| Formula | Case | Method | Volume per atom [Å³ per atom] |
|---|---|---|---|
| MnP-type AsMo | ε_[010] = -0.75%, uniaxial | DFT-PBEsol | 15.8 |